r2SCAN+rVV10 run on double perovskite Cs₂NaErCl₆ (remark: 4f levels left out) finished: energy above hull = 0.0 meV/atom, density = 3.74 g/cm³
r2SCAN+rVV10 run on BiAlO₃ (R-3), 300 K finished: frequency below which heat is carried (50%) = 45 cm-1, frequency below which heat is carried (90%) = 266 cm-1
r²SCAN run on Ag2AuTe3 (Immm) finished: volume = 24.6 Å³/atom
r²SCAN run on V5Fe6Ga (Immm) finished: log moment slope with log volume = 2.06, hydrostatic bulk modulus = 124 GPa